{"formula": "Dy4B4O11F2", "sg": "C2/c", "xc": "r2SCAN meta-GGA", "nearest-neighbour bond length d(B–O) [Å]": 1.36, "nearest-neighbour bond length d(Dy–O) [Å]": 2.25, "nearest-neighbour bond length d(Dy–F) [Å]": 2.38}
{"formula": "W2Si", "sg": "Fddd", "xc": "r2SCAN meta-GGA", "modulus of elasticity in shear [GPa]": 162, "Young modulus [GPa]": 412, "negative ratio of transverse to axial strain": 0.27, "ρ_calc [g/cm³]": 15.2, "bulk modulus B [GPa]": 300, "universal elastic anisotropy index": 0.04}
{"formula": "Be3ZnO4", "sg": "I-42m", "xc": "r2SCAN meta-GGA", "ab-plane effective electron mass [m_0]": 0.45, "electron mass parallel to the c-axis [m_0]": 0.47}
{"formula": "VPdAu2", "sg": "P21/m", "xc": "r2SCAN meta-GGA", "elastic stiffness constant C46 [GPa]": -2.8}